First-principles data

Zn4MnO5 [P3m1] | hybrid DFT (HSE06) | largest absolute integrated magnetization in any Mn atomic sphere 3.98 Bohr magnetons
rhombohedral intermetallic RuPt2Au [R-3m, no. 166] | DFT (r2SCAN) | CIELAB lightness 89 | a* value -1 | CIELAB yellow-blue coordinate b* 3 | CIELAB chroma 3
Na3TaSe2S2 [Fmm2] | r²SCAN+rVV10 | c-axis hole mass m_h,c 0.64 m0 | m_h* along b 0.64 m0 | m_h* along a 1.8 m0
BaPt4Cd [F-43m], -2% biaxial strain in the (001) plane | hybrid DFT (HSE06) | average DOS within approximately ±0.2 eV of the Fermi level 0.473 states/eV per atom | strain energy per atom 9.280 meV per atom | half-trace of the in-plane stress tensor (compression negative) -4.088 GPa